DFT results

MACE-MPA-0 (machine-learned potential) run on strontium lanthanum iridium oxide (Sr₂LaIrO₆) (R3̄, #148) finished: cell volume (hexagonal axes, 30 atoms) = 455.2 Å³
r2SCAN run on Na₃Ba₃As₂Bi (P6̄2m, #189) finished: volume of the unit cell = 289.8 Å³, number of atoms in the cell = 9
r2SCAN run on intermetallic SrMgRhZn₂ (P4/mmm, #123) finished: unit cell volume = 114.6 Å³, number of atoms in the cell = 5, volume per atom = 22.92 Å³
PBE run on magnesium tin phosphide (MgSnP₂) (P3m1, #156) finished: volume of the unit cell = 102.7 Å³, number of atoms in the cell = 4